Simulation summary

When orthorhombic DyFeB4 in Pbam is calculated with DFT (r2SCAN), the nearest neighbours (B–B) is 1.70 Å, the nearest neighbours (Fe–B) is 2.24 Å and the nearest neighbours (Dy–B) is 2.58 Å.
When monoclinic NpTe2Br2 in C2/m is calculated with r²SCAN+rVV10 shifted to the HSE06 gap, the refractive index at 589 nm (at 57° from c) is 1.63, the refractive index at 589 nm (at 4° from b) is 2.26 and the refractive index at 589 nm (at 33° from a) is 3.87.
We ran r²SCAN+rVV10 on the MgF2 (101) [P4_2/mnm]/HfZrO4 (110) [P-1] [baddeleyite (110)] interface and found that its work of separation is 1.27 J/m², its shortest distance across is 1.94 Å and its interface dipole is 0.96 eV.
We ran r²SCAN+U on Zn2VO4 in C2/m and found that its site moments (V) is 0.82 μB.
When C3H9Cl2PPt in P21/c is calculated with r²SCAN+rVV10, the cohesive energy with spin-orbit coupling is 3.86 eV/atom.
When the (0001) surface plane of hexagonal PrVGe3 in P6_3/mmc (terminated by half a plane of V, with PrGe3 beneath) is calculated with DFT (r2SCAN), the tensile surface stress averaged over directions is 0.2 N/m.
When tetragonal PdAu6Zn in I4/mmm is calculated with DFT (r2SCAN), the absorption of a small sphere in water (400 to 700 nm) is 26 μm²/μm³ and the absorption of a small sphere in water (700 to 1350 nm) is 3.9 μm²/μm³.
When tetragonal Be2SiO4 in I-42d (temperature: 300) is calculated with Boltzmann equation in PET-MAD, on a structure that the potential relaxed and DFT didn't, the share of the lattice thermal conductivity that is tunnelling between modes at 300 K by the Boltzmann equation in a learned potential is 0.87 %, the share of the heat-carrying phonons' scattering that is by four-phonon collisions at 300 K by the Boltzmann equation in a learned potential is 2.1 %, the free path beyond which half of the heat is carried at 300 K by the Boltzmann equation in a learned potential is 130.1 nm, the lattice thermal conductivity along a at 300 K by the Boltzmann equation in a learned potential is 89.83 W/(m K), the lattice thermal conductivity along b at 300 K by the Boltzmann equation in a learned potential is 89.83 W/(m K) and the lattice thermal conductivity along c at 300 K by the Boltzmann equation in a learned potential is 87.06 W/(m K).
We ran r²SCAN+rVV10 on tetragonal Ba2YAg3Bi4 in P-4m2 and found that its field gradient Vzz (Ba) is -0.71 ×10²¹ V/m², its field gradient's asymmetry (Ba) is 0.20, its quadrupole coupling size (Ba) is 4.06 MHz, its highest NQR line (Ba) is 2.05 MHz, its field gradient Vzz (Y) is 0.45 ×10²¹ V/m² and its field gradient's asymmetry (Y) is 0.00.
When trigonal IrCuZn in P3m1 is calculated with DFT (r2SCAN), the unscreened plasma energy of free electrons is 6.39 eV, the least unscreened plasma energy over polarisations is 5.68 eV, the lowest plasmon is 13.01 eV, the plasmonic quality −ε1/ε2 at 633 nm is 0.15, the sunlight absorbed by an opaque piece is 35 % and the daylight through a 10 nm film is 16 %.
We ran r²SCAN with HSE06 band edges on Mg on the Ga site (Mg_Ga) in rhombohedral LaGaO3 (Δμ at the growth limit of lowest defect ΔH_f) and found that its formation energy with Fermi level at valence band top (charge +1) is 1.05 eV, its formation energy with Fermi level at valence band top (charge 0) is 1.45 eV and its formation energy with Fermi level at valence band top (charge -1) is 2.07 eV.
We ran DFT (r2SCAN) on monoclinic Mg3Zn4Te7 in Cm and found that its transverse speed of sound in a polycrystal is 1.994 km/s and its elastic Debye temperature is 211.9 K.